First-principles data

DFT (PBEsol) gives Hg3Ga6S11 (space group P1) a cell volume V (20 atoms) of 450.8 Å³.
r2SCAN meta-GGA predicts that LaCoSi (space group P4/nmm) has a cell volume V of 121.0 Å³, a number of formula units Z of 2 and a volume per atom of 20.16 Å³.
r2SCAN+U predicts that Li2FeV(PO4)2(OH)2 (space group P-1) has a cell volume V of 175.7 Å³ and a number of atoms in the cell of 18.
r2SCAN meta-GGA gives Cs2ZrO3 (space group Cmcm) a cell volume V of 522.5 Å³, a number of atoms in the cell of 24 and a volume per atom of 21.77 Å³.